{"formula": "Hf2SiGe", "sg": "Pmn21, No. 31", "xc": "hybrid DFT (HSE06)", "volume of the conventional unit cell [Å³]": 140.6, "number of formula units Z": 2}
{"formula": "GaAlP2", "sg": "R3m, No. 160", "xc": "PET-OMat-S (machine-learned potential)", "volume of the conventional unit cell (hexagonal axes) [Å³]": 250.5, "number of formula units Z": 3}
{"formula": "Ta2Se", "sg": "P4/nmm, No. 129", "xc": "rVV10", "volume of the conventional unit cell [Å³]": 118.6, "number of atoms in the cell": 6}
{"formula": "Ba2CaS3", "sg": "P-3m1, No. 164", "xc": "r2SCAN+D4", "volume of the conventional unit cell [Å³]": 175.9, "number of formula units Z": 1}
{"formula": "Hf9C2N8", "sg": "P-1, No. 2", "xc": "DFT (r2SCAN)", "volume of the conventional unit cell (Z = 1) [Å³]": 233.5}
{"formula": "CsCeCdSe3", "sg": "Cmcm, No. 63", "xc": "DFT (PBEsol)", "volume of the conventional unit cell [Å³]": 772.8, "number of atoms in the cell": 24, "volume per atom [Å³]": 32.20}
{"formula": "MoTiSn2Se8", "sg": "C2/m, No. 12", "xc": "DFT (r2SCAN)", "volume of the conventional unit cell [Å³]": 611.0, "number of atoms in the cell": 24, "volume per atom [Å³]": 25.46}
{"formula": "Cs3WH8", "sg": "I-42m, No. 121", "xc": "DFT (r2SCAN)", "volume of the conventional unit cell [Å³]": 421.4, "number of atoms in the cell": 24}
{"formula": "Co4SiGe", "sg": "Pmn21", "xc": "SevenNet-0 (machine-learned potential)", "volume of the conventional unit cell [Å³]": 134.6, "number of atoms in the cell": 12}
{"formula": "BaMnWSnO6", "sg": "F-43m, No. 216", "xc": "DFT (PBEsol)", "volume of the conventional unit cell (40 atoms) [Å³]": 522.8}
{"formula": "Y4Rh2Au", "sg": "R-3m, No. 166", "xc": "DFT (r2SCAN)", "volume of the conventional unit cell (hexagonal axes, Z = 3) [Å³]": 491.4}
{"formula": "sodium", "sg": "Im-3m, No. 229", "xc": "LAK", "volume of the conventional unit cell [Å³]": 74.50, "number of atoms in the cell": 2}